Computed values

| Formula | Symmetry | Case | Theory | Result |
|---|---|---|---|---|
| Nb6TiV | Cmmm | - | r2SCAN meta-GGA | volume-normalized absorption cross section of a small nanosphere in water (400–700 nm) 14 μm²/μm³; volume-normalized absorption cross section of a small nanosphere in water (700–1350 nm) 3.9 μm²/μm³ |
| Ag4Rb2S3 | C2/m | Cd atom occupying an Ag lattice site (Cd_{Ag}), site 4i at 0.49 0 0.63 | r2SCAN with HSE06 band edges | ε(0/+1) − E_v 0.92 eV; E_c − ε(0/+1) 0.02 eV |
| K2Pt | Fm-3m | Cs atom occupying a K lattice site (Cs_{K}), 1 in 16 | r2SCAN meta-GGA | lattice parameter a 7.585 Å; mean dopant–neighbour distance over the 4 closest atoms 3.317 Å; ΔV_atom/V_atom 1.529 % |
| Nb4GeB2P | P-6m2 | - | r2SCAN meta-GGA | shear modulus μ 115 GPa; Young modulus 288 GPa; Poisson's ratio ν 0.26; crystal density 7.09 g/cm3; incompressibility K 197 GPa; elastic anisotropy (universal index) 0.73 |
| AgAu3Mg2 | P4/mmm | - | r2SCAN meta-GGA | volume-normalized absorption cross section of a small nanosphere in water (400–700 nm) 15 μm²/μm³; volume-normalized absorption cross section of a small nanosphere in water (700–1350 nm) 1.9 μm²/μm³ |
| Cl6GaK2Np | R3 | - | r2SCAN+rVV10 shifted to the HSE06 gap | n_o(589 nm) 1.72; refractive index for 589 nm light polarised parallel to the c-axis 1.73 |
| ordered InP0.75Sb0.25(11-20) | R3m | 4.3 Å film | r2SCAN meta-GGA | average distance from each atom to its closest neighbor 2.530 Å; slab thickness d between the centres of the outermost atoms 3.298 Å; smallest interatomic separation 2.485 Å |
| Ag2Cl6NaTl | R3 | - | r2SCAN+rVV10 | principal EFG component V_zz at the Na site 0.13 ×10²¹ V/m²; Na quadrupolar asymmetry parameter η_Q 0.00; modulus of the sodium nuclear quadrupole coupling e²Qq/h 0.327 MHz; max. NQR freq. (Na) 0.164 MHz; principal EFG component V_zz at the Tl site 0.59 ×10²¹ V/m²; Tl quadrupolar asymmetry parameter η_Q 0.00 |